DFT results

rhombohedral As3BrPr2Sr2 (R-3m), temperature: 300 / Boltzmann equation in r2SCAN+rVV10 / mean lattice thermal conductivity at 300 K by the Boltzmann equation in r2SCAN: 3.37 W/(m K) / lattice thermal conductivity in r2SCAN with dispersion forces at 300 K in the worst direction: 1.61 W/(m K) / ratio of the lattice thermal conductivity in r2SCAN with dispersion forces at 300 K in the best direction to that in the worst: 2.6 / mean width of the phonons, as a share of their frequency, in r2SCAN with dispersion forces at 300 K: 1.0 % / share of the lattice thermal conductivity that is tunnelling between modes at 300 K by the Boltzmann equation in r2SCAN: 3.35 %
triclinic Ca2O7V2 (P-1), (001) slab, top layer O, then O and O / r²SCAN / surface energy: 0.63 J/m²